Computed values

DFT-r2SCAN run on Ag₄SiGeS₆ in Cm finished: volume of the conventional unit cell = 520.5 Å³, number of formula units Z = 2
r2SCAN+rVV10 run on PtTaSi in Pnma finished: cell volume (Z = 4) = 179.5 Å³
DFT-r2SCAN run on Ta₄BC₃ in Pm3̄m finished: volume of the unit cell (Z = 1) = 90.56 Å³
DFT-PBEsol run on Al₃PAsSb in Imm2 finished: unit-cell volume (Z = 2) = 287.1 Å³, volume per atom = 23.93 Å³
DFT-r2SCAN run on NiMnSi in P6̄2m finished: unit cell volume (9 atoms) = 108.7 Å³
DFT-r2SCAN run on TiCa₂NaO₄ in C2/c finished: cell volume V = 393.0 Å³, number of atoms in the cell = 32
PET-OMAD-S (machine-learned potential) run on Ga₄CdSb₄Se in R3m finished: cell volume (hexagonal axes, Z = 3) = 854.0 Å³
DFT-r2SCAN run on Cs₃Ge₂BO₇ in C2/c finished: unit-cell volume = 949.5 Å³, number of atoms in the cell = 52
DFT-HSE06 run on Co₄CaSrC₄ in I422 finished: unit cell volume = 301.6 Å³, number of formula units Z = 2, volume per atom = 15.08 Å³
r2SCAN+SOC run on InB₄P₅ in R3m finished: unit cell volume (hexagonal axes, 30 atoms) = 430.2 Å³
DFT-r2SCAN run on MnTi₄Si₃ in I4/mcm finished: volume of the unit cell = 464.3 Å³, number of formula units Z = 4, volume per atom = 14.51 Å³
DFT-r2SCAN run on PtZnSr₂O₆ in R3̄ finished: unit-cell volume (hexagonal axes, 30 atoms) = 372.3 Å³, volume per atom = 12.41 Å³